{"formula": "graphite/1L WSi2N4 junction", "xc": "r2SCAN+rVV10", "work per unit area to rigidly separate the interface [J m-2]": 0.365, "vertical separation dz at the interface [Å]": 3.295, "contact work function [eV]": 4.311, "VL shift on addition of the two-dimensional layer [eV]": 0.145}
{"formula": "Sr3Th2HfP6", "sg": "C2/m", "xc": "r2SCAN+rVV10", "energy above the hull (EAH) [meV per atom]": 30, "crystal binding energy relative to isolated atoms [eV atom⁻¹]": 5.40, "density ρ [g/cm³]": 5.84, "SOC-corrected formation energy [eV atom⁻¹]": -1.524}
{"formula": "Bi(0001) deposited on TiO2(101) (rutile structure)", "xc": "r2SCAN+rVV10", "film–substrate separation [Å]": 2.56}
{"formula": "KTlSe", "sg": "R3m", "xc": "r²SCAN", "ion-clamped dielectric constant (r²SCAN)": 5.56}
{"formula": "γ-Ni2SiO4", "case": "Fe-on-Ni substitution, 1 in 8", "xc": "BEEF-vdW", "remark": "doubtful: it includes the strain energy of another functional's geometry", "substitution energy [eV]": -0.52}
{"formula": "Co2NiAl", "sg": "I-4m2", "xc": "r²SCAN", "volume-normalized absorption cross section of a small nanosphere in water (400–700 nm) [μm²/μm³]": 19, "volume-normalized absorption cross section of a small nanosphere in water (700–1350 nm) [μm²/μm³]": 7.0}
{"formula": "YFeF6", "sg": "R-3", "xc": "r2SCAN+U", "formation energy [eV atom⁻¹]": -3.51}
{"formula": "RhTeCl", "sg": "C2/m", "case": "at 600 K", "xc": "r2SCAN+rVV10", "cubic anharmonicity of the forces at classical thermal amplitudes as a percentage of the harmonic term": 23, "% of heat-carrying phonon scattering from 4ph processes": 8, "wave-like tunneling share of κL in percent": 2}
{"formula": "Mg2AlSi2", "sg": "Immm", "xc": "HSE", "computed bandgap energy [eV]": 0.00}
{"formula": "MoAgNi2", "sg": "Pmm2", "case": "on the lattice of MoRuNi2", "xc": "r²SCAN", "N(E) within ~0.2 eV of EF [states/eV per atom]": 1.081, "average Fermi velocity [10⁵ m/s]": 2.349, "directionally averaged bare plasma frequency [eV]": 4.285, "ρ0λ averaged over transport directions [10⁻¹⁶ Ω m²]": 8.566}
{"formula": "RbCeS2", "sg": "R-3m", "xc": "r2SCAN+rVV10", "C11 [GPa]": 83.0, "C12 [GPa]": 24.4, "C13 [GPa]": 26.2, "C33 [GPa]": 66.9, "C44 [GPa]": 25.5, "C14 [GPa]": 9.6}
{"formula": "MoO2Br2", "sg": "Cc", "xc": "HSE", "computed bandgap energy [eV]": 2.13}